First-principles data

With r²SCAN+U, we obtain for Li6Mn5O12 (C2/m) a net moment of 0.00 μB/formula unit.